DFT results

We ran DFT-r2SCAN on Cs2Nb3Sn5Br [R-3m] and found that its transport spin polarisation P$_t$ (negative for minority spin) is 0.0 %, its lowest plasma frequency ω$_p$ along any direction is 0.12 eV, its ω$_p$ (maximum over directions) is 3.99 eV, its bulk resistivity times mean free path, ρ$_{0λ}$ is 29.9 10⁻¹⁶ Ω m², its resistivity–mean free path product along the most favorable axis is 19.9 10⁻¹⁶ Ω m² and its rms electron velocity at the Fermi level is 6.22 10⁵ m/s.

We ran DFT-r2SCAN on SrPtP [P-6m2] and found that its transport spin polarisation P$_t$ (negative for minority spin) is 0.0 %, its lowest plasma frequency ω$_p$ along any direction is 1.64 eV, its ω$_p$ (maximum over directions) is 6.20 eV, its bulk resistivity times mean free path, ρ$_{0λ}$ is 15.1 10⁻¹⁶ Ω m², its resistivity–mean free path product along the most favorable axis is 10.8 10⁻¹⁶ Ω m² and its resistivity times electron mean free path along the axis where the product is largest is 70.5 10⁻¹⁶ Ω m².